Task: estimate the MACE-MPA-0 (machine-learned potential) result for Ba2TaSnO6 (P4/mmm).
Answer: min. optical phonon freq. at Γ (imag. as negative) -57.53 cm⁻¹

Q: What does DFT-HSE06 give for orthorhombic Sc2HfO5 (scandium hafnium oxide) (Cmcm)?
A: The calculated energy gap is 6.6 eV.

Task: estimate the DFT-r2SCAN result for tetragonal Sc3C4 (scandium carbide) (P4/n).
Answer: mean atomic volume 12 Å3/atom

Q: What does DFT-r2SCAN give for the point defect Vac_O^× in monoclinic Cu2UO2(PO4)2 (C2/m) (O-rich chemical potentials, position 4i, (x, y, z) = (0.09, 0, 0.84))?
A: The formation energy before geometry optimization is 3.61 eV.

Q: What does DFT-r2SCAN give for hexagonal intermetallic GdNi5 (P6/mmm)?
A: The gadolinium electric field gradient (V_zz) is 12.1 ×10²¹ V/m², the Gd quadrupolar asymmetry parameter η_Q is 0.00, the magnitude of the Gd quadrupole coupling constant is 370 MHz and the highest-frequency Gd NQR line is 185 MHz.

Task: estimate the DFT-r2SCAN result for monoclinic Ca3CeNp2N6 (calcium cerium neptunium nitride) (C2/m).
Answer: Np-projected spin moment magnitude from a calculation with spin-orbit coupling 2.43 μ_B

Task: estimate the MACE-MPA-0 (machine-learned potential) result for trigonal CdZn3S3Te (P3m1) (at a pressure of 1 GPa).
Answer: min. optical phonon freq. at Γ (imag. as negative) 32.88 cm⁻¹

Q: What does r2SCAN+rVV10 give for tetragonal LiBiO2 (lithium bismuth oxide) (P4mm)?
A: The ΔH_f is -1.6 eV/atom.

Task: estimate the r2SCAN with HSE06 band edges result for the point defect Mg_Bi in orthorhombic BiMg2O2(PO4) (Pnma) (under the most favorable growth conditions for the defect).
Answer: formation energy E_f of the defect with charge +1 for a Fermi level at the top of the valence band 2.21 eV, formation energy E_f of the defect with charge 0 for a Fermi level at the top of the valence band 2.21 eV and formation energy E_f of the defect with charge -1 for a Fermi level at the top of the valence band 3.73 eV

Task: estimate the MVS result for tetragonal InPd6Te (indium palladium telluride) (P4/mmm) (+1% uniaxial deformation along [110]).
Answer: density of electronic states g(E) within roughly 0.2 eV on either side of the Fermi level 0.431 states/eV per atom

Q: What does DFT-r2SCAN give for the point defect Vac_Sr^× in hexagonal Sr3MnN3 (strontium manganese nitride) (P63/m) (Sr-rich growth conditions)?
A: The formation energy before geometry optimization is 3.30 eV and the net magnetic moment change Δμ is -2 μ_B.

Task: estimate the r2SCAN+DMFT at 600 K result for pyrochlore Y2Nb2O7 (double counting: following, bands: r2scan, kelvin: 600).
Answer: proportion of states on the magnetic ions at the poorer edge of the DMFT band gap, defined as 0 if the gap is absent or set by a broad band 0.00 %

Task: estimate the r2SCAN with spin–orbit coupling result for CuBSe2 (C2/m) (remark: The undoped crystal's own electrons and holes change the coefficient by 10 μV/K or more up to 10²¹ per cm³ at 300 K, up to 10²¹ at 600 K and up to 10²¹ at 900 K, and the second set's often at heavier doping and lower temperature too. Those values hang on the overlap, and on giving electrons and holes the same relaxation time. r2SCAN can close a real gap).
Answer: thermoelectric power of the undoped crystal along its lowest-resistivity direction at room temperature 15 uV/K, thermoelectric power of the undoped crystal along its lowest-resistivity direction at 600 K 20 uV/K, thermoelectric power of the undoped crystal along its lowest-resistivity direction at 900 K 19 uV/K, Seebeck coefficient S of the undoped material at room temperature along the axis of second-highest conductivity -6 uV/K, Seebeck coefficient S of the undoped material at 600 K along the axis of second-highest conductivity -14 uV/K and Seebeck coefficient S of the undoped material at 900 K along the axis of second-highest conductivity -20 uV/K

Q: What does DFT-PBEsol give for a (1 1 0)-oriented surface of orthorhombic Ti3IrN (titanium iridium nitride) (Cmcm)?
A: The surface energy per unit area is 2.6 J m⁻².

Task: estimate the r2SCAN+rVV10 result for triclinic C19H12O2S (P-1).
Answer: energy above the convex hull 194 meV per atom, cohesive energy E_c 5.46 eV/atom and density 1.55 g/cm^3

Q: What does the study of doping limits (r2SCAN, against HSE06's band edges) give for tetragonal ordered Ba0.2Sr0.8O (I4/m)?
A: The p-type Fermi-level pinning energy above the valence-band maximum is 0.09 eV and the n-type Fermi-level pinning position below the conduction band edge is -0.13 eV.

Q: What does r2SCAN+rVV10 with HSE06 band edges give for P6/mmm TaB2(0001) on Fm-3m K2Se(111) (remark: this method failed a lab check: a barrier's change between two metals on one substrate)?
A: The n-type SBH is 2.52 eV and the p-type SBH is 0.44 eV.

Task: estimate the DFT-PBEsol result for BaSrSb2O4Cl2 (Amm2).
Answer: min. optical phonon freq. at Γ (imag. as negative) 87.61 cm⁻¹

Q: What does r2SCAN with HSE06 band edges give for the point defect Y_Ba in cubic BaTaF7 (barium tantalum fluoride) (Pa-3) (4b site (0.5, 0.5, 0.5)) (remark: further charges may be stable)?
A: The emission FWHM at room temperature for hole capture in charge state 0 is 0.72 eV.

Q: What does r2SCAN+rVV10 give for LaCu2(0001)/ilmenite-type CaSnO3(0001)?
A: The closest atomic contact across the interface is 2.40 Å and the interface dipole potential is 2.94 eV.

Q: What does DFT-r2SCAN give for LaPd4CuZn2 (R-3m)?
A: The minimum Pd–Cu interatomic distance is 2.52 Å, the minimum Pd–Zn interatomic distance is 2.58 Å and the minimum La–Pd interatomic distance is 3.04 Å.

Q: What does DFT-r2SCAN give for monoclinic intermetallic Mg2TaNi3Bi3 (Cc)?
A: The average atomic basin volume of magnesium from Bader analysis is 6.3 Å3, the average atomic basin volume of tantalum from Bader analysis is 16.9 Å3, the average atomic basin volume of nickel from Bader analysis is 17.9 Å3 and the average atomic basin volume of bismuth from Bader analysis is 30.5 Å3.

Task: estimate the r2SCAN+rVV10 result for tetragonal MgGa2Te4 (magnesium gallium telluride) (I-42m) (at T = 600 K).
Answer: cubic force at classical thermal amplitudes (% of harmonic) 28, four-phonon share of heat-carrying phonon scattering in per cent 17 and coherence contribution to lattice thermal conductivity in percent 3

Q: What does DFT-r2SCAN give for monoclinic Li4NiRuO6 (lithium nickel ruthenium oxide) (C2)?
A: The site-averaged Ni spin moment (incl. induced contributions) is 1.03 μ_B and the site-averaged Ru spin moment (incl. induced contributions) is 2.82 μ_B.